BaNbSbO6 (P-31c)
functional: r2SCAN
elastic constant C$_{11}$: 206 GPa
elastic constant C$_{12}$: 109 GPa
elastic constant C$_{13}$: 50.0 GPa
elastic constant C$_{33}$: 95.1 GPa
elastic constant C$_{44}$: 32.1 GPa
elastic constant C$_{15}$: 16.0 GPa

Sc$_{5}$Sb$_{3}$S (P6$_{3}$/mcm, No. 193)
functional: r2SCAN
elastic constant C$_{11}$: 178 GPa
elastic constant C$_{12}$: 59.5 GPa
elastic constant C$_{13}$: 42.9 GPa
elastic constant C$_{33}$: 133 GPa
elastic constant C$_{44}$: 46.9 GPa